{"formula": "Er₅Mo₂O₁₂", "sg": "#5", "xc": "r²SCAN+U", "electron mass (at 3° from a) [m_e]": 1.9, "electron mass (along b) [m_e]": 3.0, "electron mass (at 3° from the normal to the ab plane) [m_e]": 8.8}
{"formula": "SrRu₂Ge₃", "sg": "#63", "xc": "r2SCAN", "width of hyperbolic range [eV]": 0.00, "mean interband ε2 from 800 to 2500 nm": 36}
{"formula": "Ni₃Pd", "sg": "#139", "xc": "r2SCAN", "density [g/cm³]": 9.99}
{"formula": "CoScTe", "sg": "#216", "xc": "r2SCAN", "volume [Å³/atom]": 18}
{"formula": "SbO(AsO₄)", "sg": "#19", "case": "point defect V_Sb", "xc": "HSE06", "transition level above valence band (+3/+2) [eV]": 0.81, "transition level below conduction band (+3/+2) [eV]": 3.16}
{"formula": "CaYS2", "sg": "P63/mmc", "case": "(11-20) surface, 3.9 Å film", "xc": "HSE06", "density of states within about 0.2 eV of the Fermi level [states/eV per atom]": 0.481}
{"formula": "K2PdClBr3", "sg": "Amm2", "xc": "HSE06", "theoretical smallest direct gap [eV]": 2.598}
{"formula": "Li₆HgSi₃Te₂S₈", "sg": "#5", "xc": "the study of doping limits (r²SCAN, against HSE06's band edges)", "p-type doping limit above the valence-band top [eV]": 0.99, "n-type doping limit below the conduction-band bottom [eV]": 2.06, "lower doping limit [eV]": 0.99}
{"formula": "Y₃Au₂/BeTe(001) interface", "xc": "r2SCAN", "interface energy [J/m²]": -0.96}
{"formula": "MnOSe", "sg": "#62", "xc": "r²SCAN+rVV10", "energy above hull [meV/atom]": 141, "cohesive energy [eV/atom]": 4.27, "density [g/cm³]": 5.31}
{"formula": "Y₃Ni₆Sn₅", "sg": "#71", "xc": "r2SCAN", "states at Fermi level with spin-orbit coupling [per eV per atom]": 0.80}
{"formula": "SnAs₂Te₄", "sg": "#166", "xc": "r²SCAN+rVV10", "exfoliation energy [meV/Å²]": 21.7, "exfoliation energy [meV/atom]": 47, "layer ionisation energy [eV]": 4.78}